- Hf$_4$MnZn$_3$ (P4/mmm, #123): r²SCAN volume of the conventional unit cell (8 atoms) 137.4 Å³
- Al$_2$O$_5$V (Cmcm, #63): r²SCAN volume of the conventional unit cell 320.9 Å³, number of formula units Z 4
- ordered MgZr$_{0.5}$Ti$_{0.5}$O$_3$ (P4/mmm, #123): SevenNet-0 (machine-learned potential) volume of the conventional unit cell 128.2 Å³, number of atoms in the cell 10, volume per atom 12.82 Å³
- TaSiGe2 (P-4m2): GGA-PBE volume of the conventional unit cell 96.17 Å³, number of atoms in the cell 4, volume per atom 24.04 Å³
- Ni$_{12}$P$_7$Yb$_2$ (P$\bar{6}$, #174): GGA-PBEsol volume of the conventional unit cell (Z = 1) 249.5 Å³
- Ge2Si (I41/amd): PET-MAD-S 1.6 (machine-learned potential) volume of the conventional unit cell 262.2 Å³, number of formula units Z 4
- O$_8$Si$_3$Ti (R3m, #160): LDA volume of the conventional unit cell (hexagonal axes) 665.0 Å³, number of atoms in the cell 36
- ordered AgGe$_{0.5}$Si$_{0.5}$Te$_2$ (Ama2, #40): MACE-MPA-0 (machine-learned potential) volume of the conventional unit cell 1064 Å³, number of atoms in the cell 32